Q: What does r²SCAN give for IrCu7 (Fm-3m)?
A: The cell volume per atom is 12 Å3/atom.

Task: estimate the r²SCAN result for PrGeSi (#74).
Answer: rigidity modulus 20.5 GPa, elastic modulus 56.4 GPa, Poisson's coefficient ν 0.38, crystallographic density Dx 6.00 g/cc, K 75.6 GPa and universal anisotropy 2.0

Task: estimate the r²SCAN result for the α-AlNaH4 (001) surface (terminated by 2 H, with NaAl beneath, from the bulk band edges).
Answer: CBM depth below vacuum 1.6 eV

Q: What does r²SCAN give for the L12 Pt3Lu (211) surface?
A: The surface energy σ is 2.1 J/m2.

Task: estimate the r²SCAN result for ScHfSn (P4/nmm).
Answer: ρ(300 K) 39 micro-ohm cm

Q: What does HSE give for RaSr2In6O12 (P-6)?
A: The calculated smallest direct gap is 3.47 eV, the calculated band gap in the presence of spin-orbit coupling is 3.35 eV and the calculated lowest direct energy gap with spin–orbit effects is 3.43 eV.

Q: What does r²SCAN give for Al2Nb (#191)?
A: The lattice parameter a is 4.461 Å, the c-axis length is 2.814 Å, the crystallographic density Dx is 5.029 g/cc, the average nearest-neighbor distance is 2.655 Å and the average distance from Nb to its 14 nearest neighbors is 2.917 Å.

Q: What does GGA-PBEsol give for SnGe2SiTe8 (#81)?
A: The median energy of optical excitations is 2.457 eV.

Task: estimate the HSE result for a neutral vacant Se site (VSe) (3-fold site) in SnMo6Se8 (#148) (supercell of 30 atoms).
Answer: DOS near EF (about ±0.4 eV) 0.313 states/eV per atom

Task: estimate the r²SCAN result for Zn2Cu5Pd (#55).
Answer: average volume of palladium atoms by Bader partitioning 16.1 Å³, average volume of copper atoms by Bader partitioning 12.0 Å³ and average volume of zinc atoms by Bader partitioning 11.5 Å³

Task: estimate the r²SCAN result for Sr4NaSb3O12 (#14).
Answer: Pugh's ratio B/G 1.86, longitudinal speed of sound 6.08 km s⁻¹, shear wave velocity 3.40 km s⁻¹, average speed of sound 3.78 km s⁻¹, Debye temperature 475 K and minimum lattice thermal conductivity 1.3 W/(m·K)

Q: What does strained cells' stresses (r2SCAN) give for chalcopyrite CdSiAs2 (#122)?
A: The longitudinal elastic stiffness given to AMSET is 115 GPa.

Task: estimate the GGA-PBEsol result for MgCd3S2Se2 (R-3m).
Answer: formation energy per atom -0.7 eV atom⁻¹

Q: What does r²SCAN give for the H–Zn complex (H_i–Zn_Ga) in GaSb?
A: The binding energy of the complex (energy cost of separating the pair) for Zn_Ga′ + H_i^{•} ⇌ (Zn_Ga–H_i)^{×} is 0.52 eV.

Task: estimate the GGA-PBEsol result for Ag4Cl3Br (Pm-3m).
Answer: formation energy per atom -0.4 eV atom⁻¹

Q: What does r²SCAN give for AlWRu2 (#225)?
A: The reflectivity at 450 nm is 58 %, the reflectivity at 550 nm is 53 %, the reflectivity at 633 nm is 49 % and the reflectivity at 650 nm is 49 %.

Task: estimate the r2SCAN+U result for Cu2MnAsO6 (P1).
Answer: hole effective density of states (Nv) at 300 K 2.3e+20 cm⁻³, energy offset ΔE to the next same-spin valence band 0.55 eV and splitting between the highest spin-up and highest spin-down valence states 0.26 eV

Task: estimate the r²SCAN result for IrNi14Ge (#38).
Answer: volume magnetization μ0M 0.65 T and spin polarisation at the Fermi level -67 %

Task: estimate the r²SCAN result for Pt5FeTi4 (#123).
Answer: ratio of absorption cross-section to particle volume for a small sphere suspended in water at wavelengths of 400 to 700 nm 14 μm²/μm³ and ratio of absorption cross-section to particle volume for a small sphere suspended in water at wavelengths of 700 to 1350 nm 5.8 μm²/μm³

Q: What does r2SCAN with spin–orbit coupling give for hole carriers in FePS (#14) (remark: The undoped crystal's own electrons and holes change the coefficient by 10 μV/K or more up to 10¹⁹ per cm³ at 600 K and up to 10²⁰ at 900 K, and the second set's often at heavier doping and lower temperature too. Those values, of which some even have their sign reversed, hang on the gap, and on giving electrons and holes the same relaxation time. r2SCAN usually makes a gap too narrow)?
A: The thermopower S with 1e+18 carriers/cm³ at 900 K is -51 uV/K, the thermopower S with 1e+19 carriers/cm³ at 900 K is 84 uV/K, the thermopower S with 1e+20 carriers/cm³ at 900 K is 407 uV/K and the thermopower S with 1e+21 carriers/cm³ at 900 K is 248 uV/K.

Q: What does r²SCAN give for NiAs-type NbS (P63/mmc)?
A: The real relative permittivity (n² − k²) at 633 nm is -5.7 and the imaginary part of the dielectric function at 633 nm is 20.

Q: What does r²SCAN give for AgAu2In2 (P4/mbm)?
A: The ρλ along the worst axis is 14.5 ×10⁻¹⁶ Ω m².

Q: What does r2SCAN with spin–orbit coupling give for CaMnF5 (C2/c)?
A: The magnetocrystalline anisotropy constant is 0.68 MJ/m³ and the E_MAE is 0.43 meV per magnetic atom.

Task: estimate the HSE result for Al2GaTlCl8 (#164).
Answer: calculated Eg 5.2 eV